First-principles data

At the r2SCAN meta-GGA level, Lu3Ru2Ge3 (Cmcm) shows a mean Bader basin volume (Lu) of 15.3 Å³, a mean Bader basin volume (Ru) of 21.5 Å³ and a mean Bader basin volume (Ge) of 20.9 Å³.
According to r²SCAN+U, BiTiWO6 (C2) has a mean Bader basin volume (Bi) of 17.8 Å³, a mean Bader basin volume (Ti) of 6.8 Å³, a mean Bader basin volume (W) of 9.8 Å³ and a mean Bader basin volume (O) of 13.7 Å³.